Calculated properties

Ti2VNi (space group P4/mmm, no. 123)
functional: r2SCAN
unit cell volume: 57.52 Å³
number of atoms in the cell: 4

TiNi2Pt2 (space group C2/m)
functional: PBEsol
conventional cell volume: 131.6 Å³
number of formula units Z: 2
volume per atom: 13.16 Å³

TiMoB2 (space group Pmc2_1, no. 26)
functional: PBE
cell volume V (Z = 2): 82.88 Å³

GaAl2PAs2 (space group P3m1, no. 156)
functional: PBEsol+D3
volume of the conventional unit cell: 130.8 Å³
number of atoms in the cell: 6

SrZrO3 (space group Pnma)
functional: PBE
volume of the conventional unit cell (Z = 4): 284.5 Å³

Rb2LiVO4 (space group Pc, no. 7)
functional: r2SCAN+rVV10
conventional cell volume (Z = 2): 256.3 Å³

LuNi4Si (space group Cmmm)
functional: r2SCAN
cell volume (12 atoms): 155.3 Å³
volume per atom: 12.94 Å³

strontium hafnate (space group Cmcm, no. 63)
functional: PBEsol
conventional cell volume: 265.6 Å³
number of formula units Z: 4

Cu2TeCl2 (space group R3)
functional: r2SCAN+rVV10
volume of the conventional unit cell (hexagonal axes, Z = 9): 1158 Å³
volume per atom: 25.74 Å³

BeAl2S4 (space group I-4, no. 82)
functional: r2SCAN+rVV10
conventional cell volume (Z = 2): 264.6 Å³

In5Al2N7 (space group C2, no. 5)
functional: PET-OMat-S (machine-learned potential)
unit-cell volume: 400.4 Å³
number of formula units Z: 2

GeSiO4 (space group Cmmm)
functional: r2SCAN
unit cell volume: 102.5 Å³
number of formula units Z: 2
volume per atom: 8.539 Å³

AuInSe2 (space group Ibam, no. 72)
functional: r2SCAN+rVV10
unit-cell volume: 422.7 Å³
number of atoms in the cell: 16
volume per atom: 26.42 Å³

Heusler TiCo2Mn
functional: PBE
unit cell volume: 199.4 Å³
number of formula units Z: 4

lithium hydrosulfide (space group Ama2, no. 40)
functional: r2SCAN
volume of the unit cell (Z = 4): 188.6 Å³
volume per atom: 15.72 Å³

TlAl3P4 (space group P3m1)
functional: SG4
volume of the unit cell (Z = 1): 173.8 Å³